First-principles data

Within DFT-r2SCAN, Cu9Ga4 in P-43m is found to have a unit cell volume (Z = 4) of 647.4 Å³.